Calculated properties

Compound  Space group  Functional  Result
Bi1 Co1 Ta3  #11  PET-OMat-S (machine-learned potential)  unit-cell volume (10 atoms) 188.1 Å³; volume per atom 18.81 Å³
As1 Rh1 Zr2  #38  DFT-r2SCAN  cell volume V 149.0 Å³; number of atoms in the cell 8
As1 Ca1 Mg1 Sb1 Sr1  #36  MS1  cell volume (20 atoms) 602.4 Å³; volume per atom 30.12 Å³
Bi2In3S7  Cmc21  r2SCAN+rVV10  cell volume (48 atoms) 1177 Å³